Computed values

We ran r2SCAN on the 99Ru Mössbauer spectrum of Sc3FeRu2 (P4/mmm) and found that its Ru isomer shift relative to Ru metal is -0.12 mm/s, its nuclear quadrupole coupling constant of ruthenium is -0.11 mm/s, its ruthenium electric field gradient (Vzz) is -1.37 ×10²¹ V/m² and its quadrupole asymmetry parameter for ruthenium is 0.00.

We ran r2SCAN+SOC on Lu3TiSn2N2 (P3m1) and found that its density of states within about 0.2 eV of the Fermi energy is 0.401 states/eV per atom.

When aluminogermanate sodalite Na4Al3Ge3O12I (for T = 600 K) is calculated with r2SCAN, the cutoff frequency for 50% of the phonon heat transport in 100 nm grains is 59 cm⁻¹ and the cutoff frequency for 90% of the phonon heat transport in 100 nm grains is 188 cm⁻¹.

We ran r2SCAN on Rh3Pt3Zn2 (Pmmm) and found that its interband contribution to ε2 at 3 eV is 11 and its interband contribution to ε2 at 5 eV is 5.5.

We ran r2SCAN+rVV10 on As2S3O12 (P21/c) and found that its S–O nearest-neighbor distance is 1.42 angstrom and its As–O nearest-neighbor distance is 1.82 angstrom.

We ran r2SCAN+rVV10 on Na2CeBiSe4 (P2/m) and found that its electron DOS mass mde is 0.50 mₑ, its NC (300 K) is 9e+18 per cm³, its energy difference from the first conduction band to the next with the same spin is 0.45 eV, its opposite-spin CB edge relative to the overall CB minimum is 0.01 eV, its effective hole mass for density of states calculations is 16 mₑ and its effective density of states in the valence band at room temperature is 1.6e+21 per cm³.

When Ag2CuPdCl6 (P1) is calculated with r2SCAN+U+rVV10, the E_hull is 47 meV per atom and the theoretical density is 4.44 g/cc.

When ScLu3Zr2 (P-62m) is calculated with r2SCAN (remark: without LO-TO splitting), the highest Γ-point phonon frequency is 179 cm⁻¹.

When a Sr2Pt2In(11-1) slab (C2/c) (In-terminated, with Sr beneath) is calculated with r2SCAN, the vacuum work function is 2.95 eV.

We ran r2SCAN on Eu(BH4)2 (Fdd2) and found that its magnetization M is 0.64 μ_B/atom.

When MgCN2 (P63/mmc) (+2.25% shear, axes [1-100] and [11-20]) is calculated with r2SCAN (remark: without LO-TO splitting), the highest Γ-point phonon frequency is 2317 cm⁻¹.

When IrZn2 (I4/mmm) is calculated with r2SCAN, the Ir–Zn nearest-neighbor distance is 2.60 angstrom.

When AlHfSiON glass (23.9 at.% Al, 10.5 at.% Hf, 6.1 at.% Si, 40.5 at.% O and 19 at.% N) is calculated with r2SCAN+rVV10 (remark: a learned potential made the glass; this method failed its lab check; its conductivities tend to be low), the κ at room temperature in the Allen-Feldman model is 0.945 W/mK and the 300 K thermal diffusivity is 0.401 mm²/s.

We ran HSE06@PBE on KLaSn2O6 (I-42m) and found that its theoretical Eg is 3.35 eV.

We ran rev-vdW-DF2 on 2H-TaSe2 and found that its lowest zone-center optical phonon frequency (negative if imaginary) is 16.82 cm⁻¹.

We ran r2SCAN with HSE06 band edges on a N-on-W antisite defect in Sr3WN4 (Pmn21) and found that its (2+/+) level relative to the valence band maximum is 1.52 eV, its (2+/+) level's depth below the conduction band minimum is 1.61 eV, its (+/−) level relative to the valence band maximum is 1.86 eV and its (+/−) level's depth below the conduction band minimum is 1.26 eV.

We ran r2SCAN+rVV10 on a La2UTc2(001) slab (P4/mbm) (remark: perhaps lowered by a distortion) and found that its surface energy per unit area is 1.45 J/m2.

When CsSbP2S7 (C2) is calculated with r2SCAN+rVV10, the electron effective mass m* is 1.70 mₑ.

We ran PBEsol+SOC on Ba2DyBiO6 (Fm-3m) (external pressure of 4 GPa) and found that its magnetization M is 0.49 μ_B/atom.

We ran r2SCAN+rVV10 with HSE06 band edges on Mg vacancy in Mg2Cd2Te3Se (C2) (in the growth that favours it most) (remark: further charges may be stable) and found that its ΔEf(q = +3) with the Fermi energy at the VBM is 1.54 eV, its ΔEf(q = +2) with the Fermi energy at the VBM is 1.40 eV, its ΔEf(q = 0) with the Fermi energy at the VBM is 2.24 eV, its ΔEf(q = -1) with the Fermi energy at the VBM is 2.76 eV and its ΔEf(q = -2) with the Fermi energy at the VBM is 3.98 eV.

We ran r2SCAN+rVV10 on SrPtAuBi2 (P21/m) and found that its plasma frequency is 3.29 eV, its rms electron group velocity at EF is 5.93 ×10⁵ m/s, its ρ0λ product is 28.9 ×10⁻¹⁶ Ω m², its minimum unscreened plasma frequency is 2.35 eV, its ωp,max is 4.08 eV and its resistivity scaling figure of merit ρλ for the best axis is 19.9 ×10⁻¹⁶ Ω m².

We ran HSE06 on F at the O position neighboring Be at the Ga position in beta-Ga2O3 (C2/m) and found that its (+/0) level relative to the valence band maximum is 0.46 eV and its (+/0) level's depth below the conduction band minimum is 3.72 eV.

We ran r2SCAN+rVV10 on MgGa2Te4 (I-42m) (for T = 300 K) and found that its κ_lat (a axis) is 8.2 W/mK, its lattice thermal conductivity κl in the b direction is 8.2 W/mK and its κ_lat (c axis) is 3.3 W/mK.

We ran r2SCAN on TiMo3Mn2B4 (Amm2) and found that its closest B–B contact distance is 1.80 angstrom, its Mn–B nearest-neighbor distance is 2.33 angstrom, its Mo–B nearest-neighbor distance is 2.33 angstrom and its Ti–B nearest-neighbor distance is 2.34 angstrom.

When Pb at the Nb position in NbO glass (atomic ratio Nb:O = 28.6:71.4) (averaged over sites) is calculated with r2SCAN (remark: the same calculation in HSE06 failed its lab check; a learned potential made the glass), the (0/−) level relative to the valence band maximum is 0.48 eV, the (−/2−) level relative to the valence band maximum is 1.93 eV, the (2−/3−) level relative to the valence band maximum is 1.28 eV, the (−/3−) level relative to the valence band maximum is 1.61 eV and the (0/3−) level relative to the valence band maximum is 1.23 eV.

We ran PET-OMat-S (machine-learned potential) on PtAuSn4 (P4/mmm) and found that its C44 is 2.36 GPa, its isotropic Poisson ratio (VRH) is 0.467, its polycrystalline longitudinal sound velocity is 2.795 km/s, its polycrystalline shear wave velocity is 0.701 km/s and its Debye temperature derived from elastic moduli is 81.62 K.

When the LaYO3(001) (Pnma)/ZnTe(110) (F-43m) interface is calculated with r2SCAN+rVV10 with HSE06 band edges, the valence-band edge of LaYO3 above that of ZnTe is -2.01 eV and the conduction-band edge of LaYO3 above that of ZnTe is 2.31 eV.

When Bi3MnSe6 (R3) is calculated with r2SCAN+rVV10, the logarithmic volume derivative of the magnetic moment is 0.58 and the B is 54.4 GPa.

When ScZr4TiSn4 (P4/m) is calculated with r2SCAN, the ΔHf is -0.53 eV atom⁻¹.

When pyrite-type MgSe2 (Pa-3) is calculated with r2SCAN, the theoretical density is 4.46 g/cc, the formation energy ΔEcp relative to the most competing phases is -12 meV per atom and the atomization energy per atom is 3.25 eV atom⁻¹.

We ran LDA on Sr4Fe3IrSi4 (P-4m2) and found that its density of states within about 0.4 eV of the Fermi energy is 0.797 states/eV per atom.

When SrPbCdO4 (P2/m) is calculated with r2SCAN + SOC, the magnitude of the valence-band spin splitting is 0.00 meV, the valence-band linear Rashba/Dresselhaus spin-splitting coefficient is 0.00 eV Å, the conduction-band spin splitting Δc is 0.00 meV and the spin-splitting parameter α of the conduction band is 0.00 eV Å.